DFT results

Crystal, Space group, System, Theory, Remark, Result, lab value
kotulskite (PdTe), P63/mmc, -, r2SCAN, -, sum of the elastic compliance constants s11 and s12 at 0 K 6.40 1/TPa; S13 at 0 K -3.40 1/TPa; S33 at 0 K 10.5 1/TPa, -
GeHf3C3Sn, No. 38, -, r2SCAN, -, atomic volume 18.5 Å³/atom, -
ordered Cd0.5Zn0.5F2, No. 88, (112) surface plane, r2SCAN, -, E_surf 0.57 J/m², -
RuAl2, No. 139, -, r2SCAN, -, lattice parameter a 3.122 Å; lattice constant c 8.437 Å; density ρ 6.262 g/cm3; mean nearest-neighbor separation 2.584 Å, RuAl2 (Fddd): density 6.206 g/cm³ (X-ray)
Pb7S5Se2, No. 166, at 6 GPa, SCAN+rVV10, -, calculated bandgap energy 0.25 eV, -
GeSiSe3, C2/m, at 600 K, r2SCAN+rVV10, -, wavenumber below which modes carry 50% of the heat in a polycrystal with 100 nm grains 66 cm-1; wavenumber below which modes carry 90% of the heat in a polycrystal with 100 nm grains 139 cm-1, -
Tl3Sc2PuTe6, C2/m, -, r2SCAN+rVV10, -, Pu-projected spin moment magnitude from a calculation with spin-orbit coupling 4.78 Bohr magnetons, -
ZnGa3ON3, No. 1, "Gd_Zn center, Wyck. 1a, frac. coords. 0.66 0.84 0.75", HSE06, further charges may be stable; 4f levels left out, ε(+/0) − Ev 2.58 eV; Ec − ε(+/0) 0.03 eV, -
LaGe, Cmcm, -, r2SCAN, -, unscreened Drude plasma frequency ħω_p 2.94 eV; minimum unscreened ħω_p over polarizations 2.48 eV; energy of the lowest-lying plasmon 13.20 eV; total solar absorptance of an opaque surface 53 %; light transmittance τv of a 10 nm layer 31 %; width of the photon-energy range with hyperbolic dispersion 0.00 eV, -
Te, No. 5, -, r2SCAN+D3(BJ), -, bulk modulus B0 22 GPa, Te (P3121): bulk modulus 23 GPa (measurement temperature between 1 and 300 K)
BaZnF6, No. 166, -, r2SCAN, -, m* of holes parallel to the (001) plane 2.6 m_0, -
La2MgGe3, No. 62, -, r2SCAN, -, partial DOS of La 5d states at EF per eV and La atom 0.15; partial DOS of La 4f states at EF per eV and La atom 0.030; partial DOS of Ge 4s states at EF per eV and Ge atom 0.004; partial DOS of Ge 4p states at EF per eV and Ge atom 0.082, -
BaSr2Hf2O7, No. 139, positive charge carriers (holes), HSE06 with spin–orbit coupling, -, maximum PF/τ at 600 K 25 ×10¹⁰ W/(m K² s); maximum PF/τ at 900 K 34 ×10¹⁰ W/(m K² s), -
MnNi2Al3, No. 123, -, r2SCAN, -, μ0M 0.46 T; spin polarization at EF 1 %, -
Ti3FePd2Al3, No. 189, -, r2SCAN, -, bulk modulus B0 141 GPa, -
Ag2HgGeTeS3, No. 8, "(110) surface plane, a half-occupied layer of Hg termination above S, from the bulk band edges", HSE06, -, valence band maximum below the vacuum level 5.64 eV, -
NiMn2O8, No. 147, -, GW (G₀W₀@r2SCAN), -, calculated direct band gap 2.37 eV; calculated SOC-corrected band gap 2.25 eV; quasiparticle residue at the top of the valence band 0.66; quasiparticle residue at the bottom of the conduction band 0.65, -
MgTe, No. 194, -, r2SCAN+rVV10, -, calculated bandgap energy 1.44 eV, MgTe (phase not stated): band gap 3.5 eV (approximate)
Mg12Pd6Ga, No. 148, -, r2SCAN, -, interband part of Im ε(ω) at a photon energy of 0.5 eV 145; interband part of Im ε(ω) at a photon energy of 0.75 eV 66; interband part of Im ε(ω) at a photon energy of 1 eV 38; interband part of Im ε(ω) at a photon energy of 1.25 eV 23; interband part of Im ε(ω) at a photon energy of 1.5 eV 15; interband part of Im ε(ω) at a photon energy of 2 eV 11, -
Sc7Ni3P3S5, No. 160, -, r2SCAN, -, net magnetization 0.00 μ_B/atom, -
ordered Mg0.4Zn0.6Se0.2S0.8, No. 119, -, TASK, -, calculated TASK lowest direct band gap minus fundamental band gap 0.00 eV, -
scheelite-type NaBiW2O8, No. 82, -, MS-B86bl, -, atomic volume 13.9 Å³/atom, -
Cd3O2(SO4), No. 2, -, r2SCAN, -, density ρ 5.50 g/cm3; formation energy with respect to competing phases -2 meV per atom; cohesive energy 3.75 eV atom⁻¹, -
LiYMo2O8, P-1, electrons, r2SCAN with spin–orbit coupling, "The electrons are so heavy that they may hop rather than move in bands, which the calculation assumes", 600 K Seebeck coefficient when doped to 1e+18 carriers per cubic centimeter -823 μV K⁻¹; 600 K Seebeck coefficient when doped to 1e+19 carriers per cubic centimeter -624 μV K⁻¹; 600 K Seebeck coefficient when doped to 1e+20 carriers per cubic centimeter -426 μV K⁻¹; 600 K Seebeck coefficient when doped to 1e+21 carriers per cubic centimeter -226 μV K⁻¹, -